Calculated properties

Compound & Space group & System & Theory & Remark & Result \\
\hline
rhombohedral LuBi$_{3}$O$_{6}$ & R$\bar{3}$, rhombohedral & electron transport & HSE06+SOC & - & absolute Seebeck coefficient S(T = 300 K) at doping level N = 1e+18 cm⁻³ -616 μV K⁻¹; absolute Seebeck coefficient S(T = 300 K) at doping level N = 1e+19 cm⁻³ -418 μV K⁻¹; absolute Seebeck coefficient S(T = 300 K) at doping level N = 1e+20 cm⁻³ -227 μV K⁻¹; absolute Seebeck coefficient S(T = 300 K) at doping level N = 1e+21 cm⁻³ -71 μV K⁻¹ \\
tetragonal Be$_{2}$SiO$_{4}$ & I$\bar{4}$2d, tetragonal & temperature: 300, grain: 20 & r²SCAN & - & phonon thermal conductivity κ$_{ph}$ in the direction where it is highest, from the Boltzmann equation with r2SCAN at room temperature 85.63 W/(m·K); directionally averaged lattice thermal conductivity κ$_{l}$ at room temperature for a monoisotopic composition (Peierls–Boltzmann equation, r2SCAN) 86.28 W/(m·K); relative weight of four-phonon processes in the scattering of heat-conducting phonons at room temperature (r2SCAN Boltzmann transport) 2.0 %; cutoff MFP giving half of the total lattice thermal conductivity at room temperature by the BTE with the r2SCAN meta-GGA 124.4 nm; a-axis lattice thermal conductivity at room temperature (r2SCAN, phonon BTE) 85.63 W/(m·K); κ$_{L}$ along b at room temperature (r2SCAN, phonon BTE) 85.63 W/(m·K) \\
monoclinic TlScSiSeS$_{3}$ & P2$_{1}$, monoclinic & - & HSE & - & calculated direct band gap 3.04 eV; calculated SOC-corrected band gap 2.94 eV \\
rhombohedral Bi$_{2}$SeCl & R$\bar{3}$m, rhombohedral & - & HSE & - & calculated band-gap energy 0.00 eV \\
tetragonal Cd$_{2}$TeSO$_{8}$ & P$\bar{4}$m2, tetragonal & - & SevenNet-l3i5 (machine-learned potential) & - & volume per atom 28.2 Å^3/atom \\
orthorhombic Zn$_{3}$BeO$_{4}$ & Pmn2$_{1}$, orthorhombic & - & r2SCAN shifted to the HSE06 gap & - & n$_{∞}$ 1.86; optical dielectric constant 3.48; n(589 nm) 1.91; optical birefringence (λ → ∞) 0.014; refractive-index anisotropy at 589 nm 0.014; reciprocal dispersive power 27 \\
Ta2O5 & Pbam & - & r²SCAN & doubtful & direction-averaged hole mass m$_{h}$ (harmonic mean) 4.681 m_e \\
tetragonal La$_{2}$MgN$_{2}$Cl$_{2}$ & I4/mmm, tetragonal & - & r²SCAN & - & d$_{NN}$(Mg–N) 2.08 angstrom; d$_{NN}$(La–N) 2.58 angstrom; d$_{NN}$(Mg–Cl) 2.83 angstrom \\